Computed values

With r2SCAN with HSE06 band edges, we obtain for the point defect N(i) in WScN3 (space group P2_1/m, monoclinic) (in equilibrium with the competing phases the host would decompose into) (remark: further charges may be stable) an E_f(q = -3, EF = E_VBM) of 9.42 eV.
With DFT-r2SCAN, we obtain for BiInTi4 (space group Cmmm, orthorhombic) a CIE L* of 77, a CIELAB a* of 1, a CIE b* of 2 and a CIELAB chroma of 3.
With HSE06+SOC, we obtain for holes in Ba2CaWO6 (space group I4/m) a Seebeck coefficient S at T = 900 K and doping concentration 1e+18 cm⁻³ of 870 μV K⁻¹, a Seebeck coefficient S at T = 900 K and doping concentration 1e+19 cm⁻³ of 672 μV K⁻¹, a Seebeck coefficient S at T = 900 K and doping concentration 1e+20 cm⁻³ of 473 μV K⁻¹ and a Seebeck coefficient S at T = 900 K and doping concentration 1e+21 cm⁻³ of 275 μV K⁻¹.
Calculations on Zr3ON (space group R-3) with SevenNet-l3i5 (machine-learned potential) yield a softest optical mode frequency at q = 0 (negative if unstable) of 115.4 cm⁻¹.